At the r²SCAN level, Cu$_{4}$Zn (I4/m, #87) shows an average atomic basin volume of copper from Bader analysis of 11.9 Å³ and an average atomic basin volume of zinc from Bader analysis of 11.6 Å³.

According to r²SCAN, UPd5Al2 (I4/mmm) has a n(U 6d) per atom summed over filled states of 2.5, a DOS-weighted average of E − E$_{F}$ over occupied U 6d states of -3.30 eV, a n(U 5f) per atom summed over filled states of 3.0, a DOS-weighted average of E − E$_{F}$ over occupied U 5f states of -0.61 eV, a n(Pd 4d) per atom summed over filled states of 9.3 and a DOS-weighted average of E − E$_{F}$ over occupied Pd 4d states of -3.67 eV.

According to r²SCAN, Y2Cu2Sn (Cmmm) has an rms electron velocity at the Fermi level of 4.38 10⁵ m/s, a ħω_p,a of 3.17 eV, a ħω_p,b of 3.16 eV and a Drude plasma frequency for E ∥ c of 5.66 eV.

According to r²SCAN, Ca$_{10}$AlTi$_{8}$TaSi$_{10}$O$_{50}$ (P-1, #2) has a Si–O nearest-neighbor distance of 1.62 Å, an Al–O nearest-neighbor distance of 1.82 Å, a Ti–O nearest-neighbor distance of 1.83 Å, a Ta–O nearest-neighbor distance of 1.90 Å and a Ca–O nearest-neighbor distance of 2.25 Å.